Calculated properties

Calculations on a Mg (0001) contact to WSSe monolayer (Se side down) with r²SCAN+rVV10 yield a work of adhesion W_adh for rigid separation of 0.386 J/m2, a sheet-to-surface distance of 2.94 Å, a work function Φ of the contact of 3.92 eV and a vacuum level with the sheet relative to that without it of 0.748 eV.
Calculations on YTa₇O₁₉ (yttrium heptatantalate) in P6̄c2, #188 with r2SCAN yield an average linear CTE at 100 K of 3.2 10⁻⁶/K, an average linear CTE at 200 K of 4.8 10⁻⁶/K, an average linear CTE at 300 K of 5.8 10⁻⁶/K, an average linear CTE at 400 K of 6.4 10⁻⁶/K, an average linear CTE at 500 K of 6.8 10⁻⁶/K and an average linear CTE at 700 K of 7.1 10⁻⁶/K.
Calculations on Cs₄Li₃CuSe₂S₂ (001) in P4̄m2, #115 with r²SCAN+rVV10 yield a surface ionization energy (IE) calculated with a semilocal XC functional of 1.38 eV and a surface EA (semi-local DFT) of -0.41 eV.
Calculations on Sr₂InNbO₆ in C2/m, #12 with r2SCAN yield an energy separation ΔE to the next valence band of 0.00 eV.